HfBeAs₂ (space group #156) by HSE06 => computed band gap 0.00 eV
Zr3Fe8Al (space group R3m) by r2SCAN => mean Bader charge (Zr) 1.36 e, mean Bader charge (Fe) -0.59 e, mean Bader charge (Al) 0.61 e
TaVCS₂ (space group #62) by r2SCAN => density 6.58 g/cm³, energy above competing phases 127 meV/atom, cohesive energy 6.18 eV/atom, states at Fermi level 0.25 per eV per atom
CaPbTe₂ (space group #123), constrained to the CaSnTe₂ lattice by PBEsol => elastic constant C33 119.8 GPa, elastic constant C44 12.69 GPa, Poisson's ratio (Hill average) 0.280, longitudinal speed of sound in a polycrystal 3.560 km/s, transverse speed of sound in a polycrystal 1.968 km/s, elastic Debye temperature 206.8 K
PtCu₂Al₂ (space group #156), (112̄0)-oriented surface, film thickness 4.1 Å by r2SCAN+SOC => work function 4.53 eV
CaSn₄Te₅ (space group #166), temperature: 300 by r2SCAN+rVV10 => lattice thermal conductivity along c at 300 K by the Boltzmann equation in r2SCAN 0.94 W/(m K)
La₂Ni₃IrSn₄ (space group #99), (112)-oriented surface, slab: large by RPBE => adsorption energy of F by RPBE -1.517 eV
melt-quenched amorphous Ge₀.₄₈Se₀.₂₉Te₀.₁₈Sb₀.₀₅ by r2SCAN with HSE06's shift (remark: a learned potential made the glass; this method failed a lab check: Tauc gap, between like materials) => computed Tauc gap 0.532 eV
melt-quenched amorphous O-Te (33.3 at.% Te, balance O), holes trapped by the film itself, averaged over sites by HSE06 (remark: this method failed its lab check; a learned potential made the glass) => effective correlation energy U (charge +1) -0.88 eV
BaSrCaWO₆ (space group #16) by r2SCAN => electron density of states mass 1.1 m_e, effective density of conduction states at 300 K 3e+19 per cm³, distance to the next conduction band 0.06 eV, hole mass 3.7 m_e, hole density of states mass 4.5 m_e, effective density of valence states at 300 K 2.4e+20 per cm³
Sb in place of Si at the interface of PdSi(001) on Si(111), 1.3×10¹⁴ per cm² by HSE06 (remark: the reference site may not be converged; an idealized interface; the same calculation in r2SCAN failed its lab check) => segregation energy (from the interior of Si) -1.05 eV, segregation energy (from the interior of PdSi) -0.77 eV, partition energy (inside PdSi less inside Si) -0.28 eV
Zr₃Ni₂AuZn₃ (space group #189) by r2SCAN => interband ε2 (0.5 eV) 86, interband ε2 (0.75 eV) 31, interband ε2 (1 eV) 23, interband ε2 (1.25 eV) 19, interband ε2 (1.5 eV) 23, interband ε2 (2 eV) 33